Sc$_{4}$Sb$_{3}$As in Pm$\bar{3}$m, #221
functional: DFT (PBEsol)
remark: doubtful: the k-mesh, or the interpolation on it, may be too coarse
mean linear thermal expansion coefficient at 300 K: 11.74 10⁻⁶/K
mean Grüneisen parameter at 300 K: 1.584

Ga4Cr2O9 in P-3c1
functional: r2SCAN+U
elastic constant (C11): 404 GPa
elastic constant (C12): 176 GPa
elastic constant (C13): 149 GPa
elastic constant (C33): 364 GPa
elastic constant (C44): 109 GPa
elastic constant (C14): 12.1 GPa